When the (110) Ag2GeTe3 surface (Cmc21) (outermost layer GeTe2, subsurface Ag, from the bulk band edges) is calculated with DFT-HSE06, the surface electron affinity is 4.62 eV.
When the (110) Ga2SnTe surface (I-42d) (8.7 Å thick film) is calculated with DFT-HSE06, the surface electron affinity is 3.77 eV.
We ran DFT-r2SCAN on the (10-1) Ca2Ge2O10TiZr surface (P-1) (outermost layer O, subsurface Ti, from the bulk band edges) and found that its surface electron affinity is 3.48 eV.
When the (0001) O11Ta2W2 surface (R-3m) (outermost layer O, subsurface W, from the bulk band edges) is calculated with r2SCAN+rVV10, the surface electron affinity is 5.95 eV.
When the (001) Ag2BaS4Si surface (I222) (outermost layer Ag, subsurface 2 S, from the bulk band edges) is calculated with DFT-r2SCAN, the surface electron affinity is 3.41 eV.
When the (211) BrGa3Ge3Na4O12 sodalite surface (outermost layer O (out of NaGaGeO2), subsurface a half-occupied layer of Na, a half-occupied layer of O and GaGe, from the bulk band edges) is calculated with DFT-HSE06, the surface electron affinity is 3.47 eV.
When an isolated sheet of Te2W (P-6m2) (2L) is calculated with HISS+SOC, the surface electron affinity is 3.61 eV.
We ran DFT (LDA) on the (010) surface of BaMgF4 (Cmc21) (21.9 Å film) and found that its surface electron affinity is 1.79 eV.
We ran DFT-HSE06 on the (010) Ca3O6Te surface (P21/c) (outermost layer O, subsurface O and CaO, from the bulk band edges) and found that its surface electron affinity is 2.30 eV.
When the (010) Cd4SeTe4Zn surface (Cm) (4.5 Å thick film) is calculated with MS0, the surface electron affinity is 3.32 eV.
When the (100) Mg2S4SeZn3 surface (I-4m2) (5.8 Å thick film) is calculated with r2SCAN+D3(BJ), the surface electron affinity is 3.25 eV.
We ran DFT-HSE06 on a (100)-oriented surface of harmunite (CaFe2O4) (outermost layer Ca, subsurface O, from the bulk band edges) and found that its surface electron affinity is 2.39 eV.
When the (110) surface of SrRh2F11 (I4/mcm) (ending in 4 F over Rh2F4, from the bulk band edges) is calculated with DFT-r2SCAN, the surface electron affinity is 8.83 eV.
When the (100) CdPb2SeTe2 surface (C2/m) (13.0 Å thick film) is calculated with HISS, the surface electron affinity is 3.57 eV.
When an isolated sheet of BiInSnTe4 (uniaxial Δa/a_0 = +1%, with a the shortest lattice vector) is calculated with AM05 (remark: doubtful), the electron affinity is 4.80 eV.
We ran DFT-r2SCAN on the (101) Li4NpO5 surface (I4/m) (outermost layer O, subsurface Li, O and Np, from the bulk band edges) and found that its surface electron affinity is 3.09 eV.
When the (100) surface of LiSrBO3 (P21/c) (ending in O over Li, from the bulk band edges) is calculated with DFT-r2SCAN, the surface electron affinity is 0.73 eV.
When the (11-20) surface of Cs2PdTeO6 (P-3m1) (6.4 Å film) is calculated with HSE12s, the surface electron affinity is 2.98 eV.
We ran DFT-r2SCAN on the (11-20) Ba2SeTe surface (R-3m) (9.5 Å thick film) and found that its surface electron affinity is 2.04 eV.
When the (010) surface of Ba2MgHfSe5 (Cmc21) (ending in half a plane of Se over Mg, from the bulk band edges) is calculated with r2SCAN+rVV10, the surface electron affinity is 4.95 eV.
We ran DFT-HSE06 on the (010) AsBBa3S7 surface (Pnma) (outermost layer a half-occupied layer of S, subsurface a half-occupied layer of S and Ba3BAsS3, from the bulk band edges) and found that its surface electron affinity is 3.83 eV.
When the (111) surface of BaSr3S4 (P4/mmm) (ending in half a plane of BaS over SrS, from the bulk band edges) is calculated with DFT-HSE06, the surface electron affinity is 1.78 eV.
We ran r2SCAN+rVV10 on the (111) AlNb4Se4Te4 surface (F-43m) (outermost layer Al, subsurface Se, from the bulk band edges) and found that its surface electron affinity is 5.12 eV.
When the (11-1) surface of Ag2P2O7 (C2/m) (ending in O over O, from the bulk band edges) is calculated with DFT-HSE06, the surface electron affinity is 6.43 eV.